{"compound": "CuSn6Sr2", "space_group": "Amm2, No. 38", "method": "r2SCAN meta-GGA", "partial DOS of Sr 4d states at EF per eV and Sr atom": 0.37, "partial DOS of Cu 3d states at EF per eV and Cu atom": 0.078, "partial DOS of Sn 5s states at EF per eV and Sn atom": 0.038, "partial DOS of Sn 5p states at EF per eV and Sn atom": 0.35}
{"compound": "BiGeSbO6", "space_group": "P312", "method": "r2SCAN meta-GGA", "energy above the hull (EAH) [meV per atom]": 4, "cohesive energy (E_coh) [eV per atom]": 4.47, "crystal density [g/cc]": 7.23, "ΔEf with SOC [eV per atom]": -1.546}
{"compound": "melt-quenched amorphous SiC (atomic ratio Si:C = 60:40, 2.266 g/cm3)", "method": "r²SCAN+rVV10", "remark": "a learned potential made the glass; this method failed its lab check; its conductivities tend to be low", "Allen-Feldman thermal conductivity at 600 K [W/m·K]": 0.927}
{"compound": "AuIn4IrSr2", "space_group": "Amm2, No. 38", "system": "V_Au^0 center, 32-atom supercell", "method": "r2SCAN meta-GGA", "mean outward NN displacement Δr around the defect [Å]": -0.057, "max. displacement of host atoms [Å]": 0.176}
{"compound": "Mg5Al2Sn", "space_group": "I4/mcm", "method": "r2SCAN meta-GGA", "remark": "metallic, and in good metals electrons carry most of the heat", "ratio of bulk modulus to shear modulus": 4.65, "P-wave velocity VP [km s⁻¹]": 4.57, "speed of sound (transverse waves) [km s⁻¹]": 1.87, "average sound velocity [km s⁻¹]": 2.11, "Debye temperature (ΘD) [K]": 225, "lower limit of lattice thermal conductivity [W/m·K]": 0.59}
{"compound": "PtS3Se3Sn2", "space_group": "P3m1, No. 156", "system": "(0001) biaxial strain, ε = +0.8%", "method": "HSE06+D3", "out-of-plane strain ε⊥ for the (0001) orientation [%]": -0.923}
{"compound": "Cu3RbSe2", "space_group": "P-3m1, No. 164", "method": "Boltzmann equation in r²SCAN", "wave-like tunneling fraction of the lattice thermal conductivity at 300 K from the Boltzmann transport equation with r2SCAN [%]": 15.20, "κL,max/κL,min at 300 K (r2SCAN, BTE)": 1.39, "lattice thermal conductivity along the least conductive direction at 300 K (BTE, r2SCAN) [W/m·K]": 0.81, "average phonon linewidth-to-frequency ratio at 300 K from the Boltzmann transport equation with r2SCAN [%]": 6.40, "directionally averaged lattice thermal conductivity κL at 300 K from the r2SCAN phonon BTE [W/m·K]": 1.02}
{"compound": "Hg2S2SeTeZn2", "space_group": "Cm, No. 8", "method": "vdW-DF-C09", "atomic volume [A^3/atom]": 25.7}
{"compound": "alpha-lanthanum disulfide(10-1) slab", "space_group": "P21/c, No. 14", "system": "top layer La, then S", "method": "r2SCAN meta-GGA", "azimuthally averaged tensile surface stress [N/m]": 0.1}
{"compound": "As2CaCoRh", "space_group": "I-4m2, No. 119", "method": "r2SCAN meta-GGA", "plasma frequency ωp [eV]": 2.59, "Fermi-surface rms average of vF [×10⁵ m/s]": 3.51, "ρλ [×10⁻¹⁶ Ω m²]": 27.2, "minimum unscreened plasma frequency [eV]": 2.39, "maximum plasma energy ħω_p [eV]": 2.95, "ρλ product along the best axis [×10⁻¹⁶ Ω m²]": 21.8}
{"compound": "Br6PY4", "space_group": "Pbam, No. 55", "method": "r²SCAN+rVV10", "partial DOS of Y 4d states at EF per eV and Y atom": 0.42, "partial DOS of P 3p states at EF per eV and P atom": 0.019, "partial DOS of Br 4p states at EF per eV and Br atom": 0.022}
{"compound": "ordered Cd0.5Zn0.5Te", "space_group": "I-42d, No. 122", "method": "r²SCAN and r²SCAN+rVV10", "maximum polar-mode LO frequency ωLO [cm^-1]": 197}
{"compound": "zincblende boron nitride", "system": "interstitial oxygen diffusion, q=0", "method": "CCSD(T) embedded in RPA+", "remark": "this method missed its lab check", "migration barrier in all three dimensions [eV]": 2.30}
{"compound": "stannite-type copper zinc germanium sulfide", "system": "+2.4% [001] uniaxial strain, lateral dimensions fixed", "method": "HISS", "computed band-gap energy [eV]": 2.32, "measured": "unstrained Cu2ZnGeS4 (stannite, I-42m): band gap 2.25 eV (300 K, direct)"}
{"compound": "Al2CuInO5", "space_group": "P3m1, No. 156", "method": "rev-vdW-DF2", "density of states within about 0.2 eV of the Fermi energy [states/eV per atom]": 0.573, "spin polarization near the Fermi level [%]": -29.97, "maximum spin magnetic moment on a single atom [μ_B]": 0.091}
{"compound": "Cd2SSe2Zn", "space_group": "Cmc21, No. 36", "system": "negative charge carriers (e⁻)", "method": "HSE06 + SOC", "absolute Seebeck coefficient S(T = 900 K) at doping level N = 1e+18 cm⁻³ [μV/K]": -391, "absolute Seebeck coefficient S(T = 900 K) at doping level N = 1e+19 cm⁻³ [μV/K]": -203, "absolute Seebeck coefficient S(T = 900 K) at doping level N = 1e+20 cm⁻³ [μV/K]": -69}
{"compound": "CsCl-type TlBr", "space_group": "Pm-3m", "system": "on the r2SCAN+rVV10 structure", "method": "G0W0@HSE06", "computed minimum direct energy gap [eV]": 3.39, "measured": "smallest direct gap 3.02 eV (CsCl structure, 4.2 K, X6+ to X6-)"}
{"compound": "ClP3Zn2", "space_group": "C2/c, No. 15", "method": "r2SCAN meta-GGA", "energy above the hull (EAH) [meV per atom]": 44, "cohesive energy (E_coh) [eV per atom]": 2.95, "crystal density [g/cc]": 3.71}
{"compound": "AlCu2InS4", "space_group": "I-42m, No. 121", "system": "V_S center, optimal growth conditions for forming the defect", "method": "r²SCAN with HSE06 band edges", "remark": "further charges may be stable", "energy of defect formation with the Fermi level at the gap centre [eV]": 1.73}
{"compound": "Cu2ZnSiTe4(001) covered by LaGa2(10-12)", "method": "r²SCAN+rVV10", "minimum interfacial distance [Å]": 2.37, "interface dipole [eV]": -1.57}
{"compound": "TlBiTe", "space_group": "Pnma", "method": "PET-OMat-S (machine-learned potential)", "remark": "without LO-TO splitting", "top zone-centre optical mode [cm^-1]": 141}
{"compound": "F2MnN2", "space_group": "C2/m, No. 12", "method": "r²SCAN+rVV10", "remark": "elastically unstable", "crystal density [g/cc]": 2.77}
{"compound": "Hg4SSe3", "space_group": "C2/m", "method": "M06-SX", "computed band-gap energy [eV]": 0.00}
{"compound": "BLaRh3Si", "space_group": "Cmcm, No. 63", "method": "r2SCAN meta-GGA", "3p orbital population per Si atom (occupied states)": 2.6, "silicon 3p band centre (filled states only, Fermi level at zero) [eV]": -3.76, "2p orbital population per B atom (occupied states)": 2.3, "boron 2p band centre (filled states only, Fermi level at zero) [eV]": -4.58}